1. anti-B-sesquioxide-type Mg3N2: DFT-PBEsol unit cell volume 347.1 Å³, number of atoms in the cell 30